First-principles data

At the r2SCAN meta-GGA level, monoclinic Cu2Pt (space group C2/m) shows a volume-specific absorption cross-section σ_abs/V of a small sphere in H₂O (400–700 nm) of 17 μm²/μm³ and a volume-specific absorption cross-section σ_abs/V of a small sphere in H₂O (700–1350 nm) of 4.8 μm²/μm³.

According to r2SCAN meta-GGA, orthorhombic Ga9Au2La3 (space group Immm) has a width of the energy range where the principal components of Re ε differ in sign of 0.00 eV and an average interband dielectric loss factor ε″ over the 800–2500 nm band of 41.